Ba2CoCuN in P4/mmm, no. 123 / PBEsol+DMFT / largest lasting moment of a d shell in the paramagnet: 0.901 μB / largest instantaneous moment of a d shell: 1.715 μB / mass enhancement of the quasiparticles: 2.255
Cd4Be3Si3O12Te in P-43n, no. 218 / r2SCAN / largest Pockels coefficient: 2.04 pm/V / largest n3r: 12.8 pm/V / largest n3r over the permittivity along the field: 1.60 pm/V / refractive index: 1.845